{"compound": "VSbO4", "space_group": "I41md", "system": "(110) surface, ending in 2 O over VSb, from the bulk band edges", "method": "r2SCAN", "surface ionization energy [eV]": 5.97}